DFT results

CoPt6Ni5 (space group Cmmm) / EAM (force field) / cell volume (24 atoms) 303.7 Å³
ZrAgGe (space group P4/nmm) / MACE-MPA-0 (machine-learned potential) / volume of the unit cell (Z = 2) 111.9 Å³
hexagonal YPd$_2$Al$_3$ (space group P6/mmm) / PBEsol+D3(BJ)-ATM / volume of the conventional unit cell (Z = 1) 100.3 Å³ / volume per atom 16.72 Å³
tetragonal La$_4$Sc (space group I4/mmm) / r2SCAN / volume of the conventional unit cell 355.0 Å³ / number of formula units Z 2
tetragonal ZrPdCu (space group I4mm) / r2SCAN+rVV10 / unit-cell volume 96.72 Å³ / number of formula units Z 2 / volume per atom 16.12 Å³
KCsLiVTe4 (space group I-4) / r2SCANh / volume of the conventional unit cell (16 atoms) 629.0 Å³
tetragonal CeTaSbO (space group P4/nmm) / PBEsol / unit cell volume (8 atoms) 155.1 Å³
elpasolite Cs$_2$NaLuCl$_6$ (space group Fm$\bar{3}$m) / r2SCAN+rVV10 / conventional cell volume (40 atoms) 1174 Å³ / volume per atom 29.35 Å³